We ran HSE on CaWMnP2 [I-4m2] (remark: doubtful: it includes the strain energy of another functional's geometry) and found that its formation energy is -0.5 eV per atom.